Simulation summary

compound	space group	case	method	remark	result
HfTi6Mn2	C2/m, #12	-	r²SCAN	-	volume-normalised absorption cross-section of a small spherical particle in water over 400–700 nm 9.5 μm²/μm³; volume-normalised absorption cross-section of a small spherical particle in water over 700–1350 nm 4.3 μm²/μm³
Cs2Na2HfTe4	C222, #21	-	HISS	without LO-TO splitting	highest Γ-point phonon frequency 218 cm⁻¹
Ta5Ge3	I4/mcm, #140	-	r²SCAN	-	formation enthalpy -0.40 eV/atom
trigonal BaSi2	-	+2.4% uniaxial strain along [0001]	r²SCAN	-	density of states N(E) averaged over approximately E_F ± 0.2 eV 0.254 states/eV per atom; mean Fermi velocity ⟨v_F⟩ 5.603 10⁵ m/s; strain energy per atom 3.015 meV/atom; axial stress under uniaxial loading (tensile positive) 1.712 GPa
LiCrSnS4	Imma	at 300 K	r²SCAN	-	median mean free path of heat-carrying phonons 120 nm; median phonon group velocity (heat-carrying modes) 2.8 km s⁻¹; median τ_ph (heat carriers) 39 ps
TlBa2(OH)7	C2/c, #15	-	r²SCAN	-	11 component of the elastic stiffness tensor in Voigt notation 69.5 GPa; 12 component of the elastic stiffness tensor in Voigt notation 29.3 GPa; 13 component of the elastic stiffness tensor in Voigt notation 34.2 GPa; 22 component of the elastic stiffness tensor in Voigt notation 58.6 GPa; 23 component of the elastic stiffness tensor in Voigt notation 35.4 GPa; 33 component of the elastic stiffness tensor in Voigt notation 71.7 GPa
ZrPd5Au2	Pbam, #55	-	r²SCAN	-	average Bader charge of Zr 1.87 e; average Bader charge of Pd -0.21 e; average Bader charge of Au -0.42 e
CdHg4Zn3Se8	R3m, #160	-	Stillinger-Weber (force field)	-	lowest optical-branch frequency at the BZ center (negative for an imaginary mode) 18.18 cm⁻¹